First-principles data

We ran DFT-r2SCAN on YMg6Ni6 in Immm and found that its CIELAB lightness L* is 80, its a* is 6, its yellowness (b*) is 7 and its C* is 10.

When CdZn4Te5 in P3m1 is calculated with DFT-HSE06 (remark: or more), the mh* in the heaviest direction (HSE06) is 50 m0.

We ran DFT-PBEsol on SrMgAgBi in F-43m and found that its polycrystalline longitudinal sound velocity is 2.767 km s⁻¹, its polycrystalline transverse sound velocity is 1.056 km s⁻¹ and its ΘD (elastic) is 119.8 K.

We ran DFT-HSE06 on a neutral Ni vacancy (site 2 of 2) in Co2Ni3Al5 in P4/mmm (periodic cell with 40 atoms) and found that its DOS within ~0.4 eV of EF is 0.267 states/eV per atom.

We ran r2SCAN+U on Mg14MnCrO16 in Pmmm and found that its E_hull is 48 meV atom⁻¹ and its D_calc is 3.83 g/cm^3.

When RhPdZn2 in P4/mmm is calculated with DFT-r2SCAN, the mean atomic volume is 13.6 Å^3/atom.

When ZrTiC in P-62m is calculated with DFT-PBEsol, the DOS within ~0.2 eV of EF is 0.691 states/eV per atom.

When La3Ni2Sn4 in C2/m is calculated with DFT-r2SCAN, the density of states at the Fermi level with spin-orbit coupling is 0.56 per eV per atom.

We ran vdW-DF2 on NiH3 in R-3c and found that its calculated VBM–CBM gap is 0.00 eV.

We ran r2SCAN+rVV10 on C16H8F4I2N2S in C2/c and found that its mean C Bader volume is 9.9 Å3, its mean H Bader volume is 6.3 Å3, its mean N Bader volume is 15.3 Å3, its mean S Bader volume is 26.1 Å3, its mean I Bader volume is 42.0 Å3 and its mean F Bader volume is 15.2 Å3.

When La2PdAgAs2O2 in P-4m2 is calculated with DFT-r2SCAN, the O 2p PDOS at EF (states/eV/O atom) is 0.061.

We ran r2SCAN+rVV10 on ytterbium(II) bromide in Pbcn and found that its ∂Eg/∂p is 97.4 meV/GPa, its calculated volumetric deformation potential of the energy gap is -2.92 eV, its calculated volume deformation potential of the minimum direct band gap is -2.92 eV and its modulus of hydrostatic compression is 30.0 GPa.

When ZrSe2S in P21/m is calculated with r2SCAN+rVV10, the single-layer thickness (outermost atoms, center to center) is 6.06 Å, the centre-to-centre layer separation in the crystal is 9.28 Å and the closest atomic contact between neighboring layers is 3.90 Å.

When Na3Cd2SbS6 in C2/m is calculated with r2SCAN shifted to the HSE06 gap, the RI at 589 nm (close to the ab-plane normal) is 2.54, the refractive index along the b axis at 589 nm is 2.67 and the refractive index at 589 nm for light polarized at 6° to a is 2.71.

When Ta2NiB2 in P4/mbm is calculated with DFT-r2SCAN, the magnitude of the Ni quadrupole coupling constant is 10.0 MHz, the position of the highest-frequency peak in the nickel NQR spectrum is 5.01 MHz, the main component Vzz of the EFG tensor at B is 0.30 ×10²¹ V/m², the EFG asymmetry (B) is 0.84, the magnitude of the B quadrupole coupling constant is 0.295 MHz and the position of the highest-frequency peak in the boron NQR spectrum is 0.164 MHz.

We ran DFT-r2SCAN on Y2Pd4GeSi3 in P-4m2 and found that its shear modulus is 38.7 GPa, its modulus of elasticity in tension is 106 GPa, its lateral contraction ratio ν is 0.37, its D_calc is 7.25 g/cm^3 and its modulus of hydrostatic compression is 136 GPa.